First-principles data

LaBO3 in Pnma by r2SCAN meta-GGA => conventional cell volume (20 atoms) 248.0 Å³
AsPO4 in Cmcm by PBEsol+D3 => unit-cell volume 287.8 Å³, number of atoms in the cell 24, volume per atom 11.99 Å³
AgMgBa in Fmmm by PET-OMat-S (machine-learned potential) => unit cell volume 757.2 Å³, number of atoms in the cell 24
NdSbO4 in P21/c by r2SCAN+rVV10 => cell volume (Z = 4) 316.8 Å³
CuLaOS in P4/nmm by r2SCAN+rVV10 => cell volume V 133.2 Å³, number of formula units Z 2
ThTi2O6 in C2/m by r2SCAN meta-GGA => unit cell volume (18 atoms) 232.0 Å³, volume per atom 12.89 Å³
Fe2S3 in P-4 by r2SCAN meta-GGA => unit cell volume (Z = 4) 447.4 Å³, volume per atom 22.37 Å³
Hf19C12Te5 in P2/m by r2SCAN meta-GGA => unit cell volume 1146 Å³, number of atoms in the cell 72